MnSe (manganese selenide) in P6_3/mmc, #194 | GGA-PBE | unit cell volume 76.36 Å³ | number of formula units Z 2
LaAsSe in Pnma, #62 | r²SCAN | volume of the conventional unit cell 310.1 Å³ | number of formula units Z 4
C10H14MgN4O8 in P-1 | HSE06+D3 | unit cell volume 341.6 Å³ | number of formula units Z 1 | volume per atom 9.232 Å³
Al2InNaTe4 in I422, #97 | r²SCAN+rVV10 | cell volume V (Z = 2) 470.9 Å³
Cu3Zn2TaO6 in C2/m | r²SCAN | unit cell volume (Z = 2) 286.6 Å³
NiAs-type magnesium telluride | vdW-DF3-opt1 | unit cell volume (4 atoms) 103.7 Å³ | volume per atom 25.92 Å³
Ti2MnRh in Fm-3m | r²SCAN | unit cell volume (Z = 4) 221.1 Å³ | volume per atom 13.82 Å³
Na2K2SeTe in P4mm, #99 | LAK | cell volume (6 atoms) 190.7 Å³
Cu2As2O7 (copper pyroarsenate) in C2/m, #12 | r²SCAN+U | unit cell volume 269.7 Å³ | number of formula units Z 2
Ga2LaGe2 in P-3m1, #164 | GGA-PBEsol | unit cell volume 110.9 Å³ | number of atoms in the cell 5
Ag3Ti2 in C2/m, #12 | SOGGA | unit cell volume (Z = 2) 163.4 Å³
Ti4Co3 in R-3 | r²SCAN | cell volume V (hexagonal axes, 42 atoms) 582.1 Å³